Computed values

r²SCAN run on Fe2V2O7 (space group C2/c) finished: mean distance from the Fe site to its 5 nearest neighbours = 1.990 Å